HSE06 gives CsRbNaYCl6 in F-43m (-2.4% biaxial strain in the (001) plane) a calculated band gap of 6.49 eV.

PET-OMat-S (machine-learned potential) gives Nb$_{3}$VAu$_{3}$ in #187 (remark: not the ground state) a shear modulus (Hill average) of 31.16 GPa, a Young's modulus (Hill average) of 87.78 GPa, a highest zone-centre vibration of the computed cell of 281.1 cm⁻¹ and a Poisson's ratio (Hill average) of 0.409.

r2SCAN gives ScHf$_{3}$Mo$_{8}$ in #160 a permittivity at 633 nm (ε1) of -0.42 and a permittivity at 633 nm (ε2) of 40.

r2SCAN predicts that NbNiSn in #216 has a unscreened plasma energy of free electrons of 3.44 eV, a lowest plasmon of 16.19 eV, a sunlight absorbed by an opaque piece of 52 %, a daylight through a 10 nm film of 10 % and a mean interband ε2 from 800 to 2500 nm of 8.1.

r2SCAN gives LiCe$_{5}$S$_{8}$ in #82 a net magnetic moment of 0.36 μB/atom.

r2SCAN+U gives Ba$_{2}$FeUO$_{6}$ in #225 (remark: without LO-TO splitting) a highest zone-center phonon frequency of 740 cm-1.

r2SCAN+rVV10 gives Cd$_{2}$As$_{3}$I in #15 an elastic constant (C46) of -4.9 GPa.

HSE06 predicts that a sheet of InSiTe$_{3}$ (-1.5% biaxial strain in its plane) has an ionization energy of 5.60 eV.